RbEuTe2O8 in C2/c, Eu-151 Mossbauer data | DFT (r2SCAN) | Eu isomer shift relative to EuF3 1.2 mm/s
Eu2UF8 (europium uranium fluoride) in I4/mmm, Eu-151 Mossbauer data | DFT (r2SCAN) | Eu isomer shift relative to EuF3 -10.6 mm/s | quadrupole coupling eQV_zz at the Eu site 6.19 mm/s | principal EFG component V_zz at the Eu site 4.92 ×10²¹ V/m² | electric field gradient asymmetry η at the europium nucleus 0.00